DFT results

silicon dioxide (SiO2) [I41/amd, no. 141] (+4.5% biaxial (100) strain at constant perpendicular cell length) was studied in PBEsol, where its static dielectric constant equals 12.2. In experiments on unstrained SiO2 (amorphous, vitreous silica), the static permittivity is 4.

Within PBE+D3(BJ), Sn3ZnO4 [Pmm2] is found to have a static dielectric constant of 16.5.

Li2ZnF4 [I-42m] was studied in r2SCAN, where its static dielectric constant equals 4.2.

Within r2SCAN, Sr2YNbO6 [P21/c] is found to have a static dielectric constant of 30.7. Experiment gives it a static permittivity of 32 (ceramic, microwave frequency).

Within r2SCAN+D4, stibioclaudetite (SbAsO3) [P21/c, no. 14] is found to have a static dielectric constant of 9.1.

Br1 Cl3 K2 Pd1 [Amm2, no. 38] was studied in PBEsol, where its static dielectric constant equals 5.4.

Within PBEsol, Al3 As2 Sb1 [I-4m2, no. 119] (remark: doubtful) is found to have a static dielectric constant of 12.5.

Within r2SCAN, N1 Na1 Sr1 [P4/nmm, no. 129] is found to have a static dielectric constant of 86.5.